monoclinic O5 Sc6 (C2/m, no. 12) was studied in DFT (r2SCAN), where its elastic constant C46 equals -9.5 GPa.

monoclinic Ca2 In3 Pt2 Sn1 (Cm, no. 8) was studied in DFT (r2SCAN), where its elastic constant C44 equals 62.8 GPa, its elastic constant C55 equals 41.6 GPa, its elastic constant C66 equals 32.6 GPa, its elastic constant C15 equals 0.7 GPa, its elastic constant C25 equals 1.8 GPa and its elastic constant C35 equals -0.3 GPa.

orthorhombic Pd2 S3 (Pmmn, no. 59) was studied in r²SCAN+rVV10 (remark: elastically unstable), where its elastic constant C11 equals 105 GPa, its elastic constant C12 equals 50.8 GPa, its elastic constant C13 equals 9.5 GPa, its elastic constant C22 equals 97.5 GPa, its elastic constant C23 equals 6.7 GPa and its elastic constant C33 equals 36.0 GPa.

tetragonal As1 Cr1 Mn1 (P4/nmm, no. 129) was studied in DFT (r2SCAN), where its elastic constant C11 equals 125 GPa, its elastic constant C12 equals 25.6 GPa, its elastic constant C13 equals 51.1 GPa, its elastic constant C33 equals 173 GPa, its elastic constant C44 equals 37.1 GPa and its elastic constant C66 equals 26.1 GPa.

orthorhombic Ba3 Ca1 Se4 (Cmmm, no. 65) was studied in r²SCAN+rVV10, where its elastic constant C44 equals 17.8 GPa, its elastic constant C55 equals 41.4 GPa and its elastic constant C66 equals 18.0 GPa.

Within r²SCAN+U, orthorhombic Dy1 Fe1 O3 (Pnma, no. 62) is found to have an elastic constant C11 of 333 GPa, an elastic constant C12 of 149 GPa, an elastic constant C13 of 149 GPa, an elastic constant C22 of 286 GPa, an elastic constant C23 of 129 GPa and an elastic constant C33 of 310 GPa.

monoclinic Ge1 P4 Rb4 S12 (C2/c, no. 15) was studied in r²SCAN+rVV10, where its elastic constant C11 equals 22.8 GPa, its elastic constant C12 equals 9.3 GPa, its elastic constant C13 equals 7.3 GPa, its elastic constant C22 equals 21.1 GPa, its elastic constant C23 equals 11.2 GPa and its elastic constant C33 equals 36.0 GPa.

Within DFT (r2SCAN), orthorhombic Cu1 La1 Si3 Sr1 (Fmmm, no. 69) is found to have an elastic constant C44 of 52.0 GPa, an elastic constant C55 of 67.7 GPa and an elastic constant C66 of 55.7 GPa.

Within DFT (r2SCAN), monoclinic Ag1 F1 Mo1 O3 (P21/m, no. 11) is found to have an elastic constant C11 of 126 GPa, an elastic constant C12 of 65.0 GPa, an elastic constant C13 of 41.4 GPa, an elastic constant C22 of 208 GPa, an elastic constant C23 of 54.1 GPa and an elastic constant C33 of 74.8 GPa.

orthorhombic Ga1 In1 O4 Zn1 (Cmcm, no. 63) was studied in DFT (r2SCAN), where its elastic constant C44 equals 77.6 GPa, its elastic constant C55 equals 27.3 GPa and its elastic constant C66 equals 50.5 GPa.

Within DFT (r2SCAN), orthorhombic In4 Ir1 Ni1 Sr2 (Amm2, no. 38) is found to have an elastic constant C44 of 29.8 GPa, an elastic constant C55 of 29.9 GPa and an elastic constant C66 of 55.0 GPa.

InAl11O17 (P63/mmc) was studied in DFT (r2SCAN), where its elastic constant C11 equals 344 GPa, its elastic constant C12 equals 132 GPa, its elastic constant C13 equals 73.9 GPa, its elastic constant C33 equals 298 GPa and its elastic constant C44 equals 54.5 GPa.

Within DFT (r2SCAN), LiNdP4O12 (C2/c) is found to have an elastic constant C44 of 38.9 GPa, an elastic constant C55 of 31.4 GPa, an elastic constant C66 of 26.1 GPa, an elastic constant C15 of 9.3 GPa, an elastic constant C25 of 4.7 GPa and an elastic constant C35 of 16.7 GPa.

monoclinic La1 O24 Y15 (C2, no. 5) was studied in DFT (r2SCAN), where its elastic constant C44 equals 74.3 GPa, its elastic constant C55 equals 53.1 GPa, its elastic constant C66 equals 68.5 GPa, its elastic constant C15 equals -0.3 GPa, its elastic constant C25 equals 0.0 GPa and its elastic constant C35 equals -0.1 GPa.

Within DFT (r2SCAN), Sr2Ag2Au (C2/m) is found to have an elastic constant C44 of 21.2 GPa, an elastic constant C55 of 18.1 GPa, an elastic constant C66 of 18.5 GPa, an elastic constant C15 of 6.9 GPa, an elastic constant C25 of 8.6 GPa and an elastic constant C35 of 3.5 GPa.

Within DFT (r2SCAN), orthorhombic Mg1 O2 Zn1 (Pmc21, no. 26) is found to have an elastic constant C11 of 209 GPa, an elastic constant C12 of 114 GPa, an elastic constant C13 of 103 GPa, an elastic constant C22 of 201 GPa, an elastic constant C23 of 102 GPa and an elastic constant C33 of 185 GPa.

triclinic K2Co(H2P2O7)2·2H2O (P-1, no. 2) was studied in r²SCAN+U, where its elastic constant C44 equals 12.3 GPa, its elastic constant C55 equals 8.3 GPa, its elastic constant C66 equals 9.4 GPa, its elastic constant C14 equals 0.6 GPa, its elastic constant C15 equals 2.8 GPa and its elastic constant C16 equals 6.6 GPa.

Within DFT (r2SCAN), orthorhombic B3 Ti1 W1 (Cmcm, no. 63) is found to have an elastic constant C11 of 509 GPa, an elastic constant C12 of 186 GPa, an elastic constant C13 of 151 GPa, an elastic constant C22 of 644 GPa, an elastic constant C23 of 136 GPa and an elastic constant C33 of 661 GPa.

C14H18N2Ni2O14 (P-1) was studied in r²SCAN+U+rVV10, where its elastic constant C24 equals -14.7 GPa, its elastic constant C25 equals -9.3 GPa, its elastic constant C26 equals 8.6 GPa, its elastic constant C34 equals -11.7 GPa, its elastic constant C35 equals -10.0 GPa and its elastic constant C36 equals 5.8 GPa.

Within r²SCAN+rVV10, triclinic C7H4Ag2O6S (P-1, no. 2) is found to have an elastic constant C45 of 1.9 GPa, an elastic constant C46 of 0.6 GPa and an elastic constant C56 of -1.0 GPa.

monoclinic Ge1 Se6 Sn5 (C2/m, no. 12) was studied in r²SCAN+rVV10, where its elastic constant C46 equals 23.4 GPa.

Y2Cu5Zn5 (Pmmm) was studied in DFT (r2SCAN), where its elastic constant C11 equals 191 GPa, its elastic constant C12 equals 72.1 GPa, its elastic constant C13 equals 79.2 GPa, its elastic constant C22 equals 169 GPa, its elastic constant C23 equals 70.7 GPa and its elastic constant C33 equals 166 GPa.

tetragonal Ba1 S3 (P-421m, no. 113) was studied in r²SCAN+rVV10 and r²SCAN, where its elastic constant C11 equals 69.5 GPa, its elastic constant C12 equals 37.8 GPa, its elastic constant C13 equals 24.2 GPa, its elastic constant C33 equals 68.9 GPa, its elastic constant C44 equals 28.5 GPa and its elastic constant C66 equals 40.2 GPa.

RbPt2Te3 (R-3m) was studied in r²SCAN+rVV10, where its elastic constant C11 equals 78.3 GPa, its elastic constant C12 equals 27.5 GPa, its elastic constant C13 equals 16.3 GPa, its elastic constant C33 equals 26.4 GPa, its elastic constant C44 equals 10.5 GPa and its elastic constant C14 equals -1.9 GPa.

Within DFT (r2SCAN), Er3Cu4Ge4 (Immm) is found to have an elastic constant C11 of 215 GPa, an elastic constant C12 of 74.1 GPa, an elastic constant C13 of 54.7 GPa, an elastic constant C22 of 193 GPa, an elastic constant C23 of 58.5 GPa and an elastic constant C33 of 222 GPa.

Within DFT (r2SCAN), rhombohedral Ag6 Ga8 Zn1 (R-3, no. 148) is found to have an elastic constant C15 of 2.5 GPa.

hexagonal Si3 Sr2 Zn6 (P-62m, no. 189) was studied in DFT (r2SCAN), where its elastic constant C11 equals 145 GPa, its elastic constant C12 equals 42.2 GPa, its elastic constant C13 equals 24.2 GPa, its elastic constant C33 equals 141 GPa and its elastic constant C44 equals 42.2 GPa.

monoclinic Au2 P3 (C2/m, no. 12) was studied in DFT (r2SCAN), where its elastic constant C11 equals 217 GPa, its elastic constant C12 equals 54.7 GPa, its elastic constant C13 equals 65.0 GPa, its elastic constant C22 equals 173 GPa, its elastic constant C23 equals 81.9 GPa and its elastic constant C33 equals 108 GPa.

Hf4AlC2S (P-6m2) was studied in DFT (r2SCAN), where its elastic constant C11 equals 325 GPa, its elastic constant C12 equals 69.9 GPa, its elastic constant C13 equals 86.2 GPa, its elastic constant C33 equals 300 GPa and its elastic constant C44 equals 130 GPa.

Within DFT (r2SCAN), AgRh(SO4)2 (C2/m) is found to have an elastic constant C11 of 100 GPa, an elastic constant C12 of 42.9 GPa, an elastic constant C13 of 26.5 GPa, an elastic constant C22 of 174 GPa, an elastic constant C23 of 64.5 GPa and an elastic constant C33 of 84.4 GPa.

Within DFT (r2SCAN), TcAl12 (Im-3) is found to have an elastic constant C11 of 204 GPa, an elastic constant C12 of 52.3 GPa and an elastic constant C44 of 86.8 GPa.

Within DFT (r2SCAN), tetragonal Ag3 Al1 La1 (I4mm, no. 107) is found to have an elastic constant C11 of 81.9 GPa, an elastic constant C12 of 65.2 GPa, an elastic constant C13 of 74.3 GPa, an elastic constant C33 of 95.7 GPa, an elastic constant C44 of 23.8 GPa and an elastic constant C66 of 12.4 GPa.